Simulation summary

[r2SCAN+rVV10] MgGa2Se4 [R-3m], temperature: 300 K: cubic anharmonicity of the forces at classical thermal amplitudes as a percentage of the harmonic term = 19, percentage of the inverse lifetime of heat-carrying phonons due to four-phonon collisions = 10, 100 × κC/(κP + κC) = 1
[r2SCAN+rVV10] WOBr4 [I4], temperature: 300 K: cubic anharmonicity of the forces at classical thermal amplitudes as a percentage of the harmonic term = 16, percentage of the inverse lifetime of heat-carrying phonons due to four-phonon collisions = 19, 100 × κC/(κP + κC) = 2
[r2SCAN meta-GGA] EuBi2O4Br [P4/mmm], temperature: 600 K: cubic anharmonicity of the forces at classical thermal amplitudes as a percentage of the harmonic term = 22, percentage of the inverse lifetime of heat-carrying phonons due to four-phonon collisions = 18, 100 × κC/(κP + κC) = 9
[r2SCAN+rVV10] Sc3AsTe3 [P63/m], at 600 K: cubic anharmonicity of the forces at classical thermal amplitudes as a percentage of the harmonic term = 27, percentage of the inverse lifetime of heat-carrying phonons due to four-phonon collisions = 6, 100 × κC/(κP + κC) = 11